r2SCAN predicts that Hf3Zr3RhBi2 (P-62m) has an electronic density of states N(EF) with SO coupling of 0.61 per eV per atom.